compound & symmetry & theory & remark & mixing enthalpy with respect to I4/mmm Hf$_3$Te$_2$ and I4/mmm Hf$_3$Se$_2$ [meV per atom] \\
\hline
Hf$_3$TeSe & Cmcm, no. 63 & LDA (VWN) & doubtful: it includes the strain energy of another functional's geometry & 11.76 \\